Computed values

1. Y2Co3P4 in P-4m2: r2SCAN+DMFT at 600 K with a fixed double counting spectral weight on magnetic ions normalised to the total at the poorer edge of the DMFT energy gap, assigned 0 if there is no gap or a broad band sets it 0.00 %, electronic heat capacity coefficient by DMFT 26.01 mJ/(mol K²)
2. Ni3BeSi4 in R-3m: PBEsol+DMFT at 600 K with a fixed double counting spectral weight on magnetic ions normalised to the total at the poorer edge of the DMFT energy gap, assigned 0 if there is no gap or a broad band sets it 0.00 %, electronic heat capacity coefficient by DMFT 6.4 mJ/(mol K²)